{"compound": "ZnBeSi2As4", "space_group": "I-4, tetragonal", "system": "C atom occupying an As lattice site", "method": "HSE06 hybrid DFT", "(-1/0) level relative to the valence band maximum [eV]": 0.05, "(-1/0) level's depth below the conduction band minimum [eV]": 1.71}
{"compound": "Zn4FrP3", "space_group": "P4/mmm, tetragonal", "method": "r2SCAN meta-GGA", "convex hull distance ΔE_hull [meV per atom]": 0.0, "crystallographic density Dx [g/cc]": 5.48, "ΔHf (incl. SOC) [eV per atom]": -0.399}
{"compound": "Ag2Na4PSb", "space_group": "Amm2, orthorhombic", "system": "neutral antisite Na on the Ag sublattice, 32-atom supercell, referenced to the pure elements", "method": "r2SCAN+SOC", "remark": "doubtful: it includes the strain energy of another functional's geometry", "defect formation energy [eV]": 0.27}
{"compound": "Ga4In3Mg2", "space_group": "P-1, triclinic", "method": "r2SCAN meta-GGA", "density of states at the Fermi level [per eV per atom]": 0.36}
{"compound": "P63/mmc BN(0001) on R-3m Bi2Se3(0001)", "method": "r2SCAN+rVV10", "W_sep [J m-2]": 0.29, "shortest distance across the interface [Å]": 3.49, "interfacial dipole energy [eV]": -0.23}
{"compound": "TiFeCs2S4", "space_group": "Fddd, orthorhombic", "method": "r2SCAN+rVV10", "Vzz(Ti) [×10²¹ V/m²]": -2.76, "Ti quadrupolar asymmetry parameter ηQ": 0.47, "absolute value of eQV_zz/h at the titanium nucleus [MHz]": 16.5, "maximum titanium nuclear quadrupole resonance (NQR) frequency [MHz]": 3.45, "Vzz(S) [×10²¹ V/m²]": 2.39, "S quadrupolar asymmetry parameter ηQ": 0.71}
{"compound": "ZnPt3La2Ge4", "space_group": "P-4m2, tetragonal", "method": "r2SCAN meta-GGA", "crystallographic density Dx [g/cc]": 10.4}
{"compound": "AlGdH6", "space_group": "R-3m, rhombohedral", "method": "HSE06 hybrid DFT", "remark": "doubtful: it includes the strain energy of another functional's geometry", "E_form [eV per atom]": -0.32}
{"compound": "Al4CdAs4S", "space_group": "R3m, rhombohedral", "method": "r2SCAN meta-GGA", "calculated energy gap [eV]": 1.96}
{"compound": "RhTaSi", "space_group": "Pnma, orthorhombic", "system": "conduction electrons", "method": "HSE06 + spin-orbit coupling", "peak relaxation-time-normalized power factor at 300 K [×10¹⁰ W/(m K² s)]": 0.76, "peak relaxation-time-normalized power factor at 600 K [×10¹⁰ W/(m K² s)]": 1.3, "peak relaxation-time-normalized power factor at 900 K [×10¹⁰ W/(m K² s)]": 1.7}
{"compound": "InAs(001)–PdCoO2 interface", "method": "r2SCAN with HSE06 band edges", "remark": "this method failed a lab check: a barrier's change between two contacts on one III–V crystal; this method failed a lab check: a barrier's change between two nitrides or other such compounds on Si or Ge", "Ec − EF at the interface [eV]": -0.654, "EF − Ev at the interface [eV]": 0.903}
{"compound": "Ca2P2Se6", "space_group": "R-3, rhombohedral", "method": "r2SCAN+rVV10 shifted to the HSE06 gap", "ordinary refractive index at 589 nm": 2.66, "refractive index at 589 nm for light polarized along c": 2.37}